Simulation summary

[r2SCAN+SOC] Ti2SiCrC4 (P3m1, No. 156) (remark: another spin order may be lower): net moment per formula unit = 2.00 μB
[r²SCAN] Al23B50 (P-1): magnetic moment per formula unit = 0.00 μB
[r²SCAN] ZrGa2Ge (I4/mmm): net magnetic moment = 0.00 μB/formula unit
[RPBE] TiNi4GeO8 (F-43m, No. 216) (remark: not the ground state): magnetic moment = 8.00 μB per formula unit
[r²SCAN] LiSr2IrH6 (Fm-3m): total spin moment = 0.00 μB per formula unit
[r2SCAN+D4] H2SeO2Cl2 (P1, No. 1): net magnetic moment = 0.00 μB per formula unit
[GGA-PBEsol] InMn5 (Cmmm, No. 65) (remark: another spin order may be lower): magnetic moment per formula unit = 3.22 μB
[r²SCAN] Cu2Ac3BaN4 (Amm2, No. 38): total spin moment = 0.00 μB/formula unit
[r2SCAN+U+rVV10] cesium tetrachlorochromate(II) (Cs2CrCl4) (I4/mmm, No. 139): magnetic moment = 4.00 μB/formula unit
[HSE] La2CrO6 (C2/c): total magnetic moment = 0.00 μB per formula unit
[PBEsol+SOC] Ni7FeB4 (Cmm2, No. 35) (remark: another spin order may be lower): magnetic moment = 2.05 μB per formula unit
[MS-B86bl] Al2AgMn (P4/mmm, No. 123) (remark: other calculations of this phase find no net moment): magnetic moment = 2.53 μB/formula unit
[r²SCAN] InAl3O6 (Pna21): total magnetization per formula unit = 0.00 μB
[r2SCAN+rVV10] Pd12Rh2Co (C2/m, No. 12) (remark: doubtful: the cells may be in different spin or electronic states, so their differences needn't come from the stated change; another spin order may be lower): net magnetic moment = 9.4 μB per formula unit
[GGA-PBEsol] NaB6 (Pm-3m): net moment per formula unit = 0.00 μB
[r²SCAN] Hf2CuAl3 (R-3m): magnetic moment = 0.61 μB/formula unit
[r²SCAN] InScZnS4 (Imma, No. 74): magnetic moment = 0.00 μB per formula unit
[r²SCAN] orthorhombic nickel germanide (Pnma, No. 62): magnetic moment per formula unit = 0.00 μB
[r2SCAN+rVV10] Na2IrO6H6 (P-1, No. 2): total spin moment = 0.00 μB/formula unit
[HSE] calcium metaniobate (CaNb2O6) (Pbcn, No. 60): total spin moment = 0.00 μB per formula unit
[r2SCAN+rVV10] CsGe2SiP3 (Pnma, No. 62): net magnetic moment = 0.00 μB per formula unit
[DFT-LDA] Ni2FeCa4C5 (C2/m, No. 12) (remark: not the ground state): magnetic moment per formula unit = 1.68 μB
[r2SCAN+U] Rb2FePu3O12 (C2/m): net magnetic moment = 10.00 μB/formula unit
[HSE] NaPrSe2 (R-3m) (remark: other calculations of this phase find no net moment): total spin moment per formula unit = 2.0 μB
[PBEsol+SOC] SnMoO4 (I41md) (remark: not the ground state): magnetic moment = 1.93 μB per formula unit
[r²SCAN] Ni5Pt4Fe2Mn (Pmmm, No. 47) (remark: another spin order may be lower): total magnetic moment = 15.76 μB/formula unit
[r2SCAN+U] Mn2O4B (P21/c, No. 14): total magnetic moment = 0.00 μB per formula unit
[BEEF-vdW] FeCaBa2O6 (Fm-3m, No. 225): total spin moment per formula unit = 4.0 μB
[r²SCAN] Al4Ga2Mg3 (P-62m, No. 189): total spin moment = 0.00 μB/formula unit
[r²SCAN] W3Be2O8 (P63mc, No. 186): total spin moment per formula unit = 0.00 μB
[HSE06+D3] CuInTe2 (I-42d): net magnetic moment = 0.00 μB/formula unit
[r2SCAN+rVV10] LaBiTe (P4/nmm): total magnetic moment = 0.00 μB per formula unit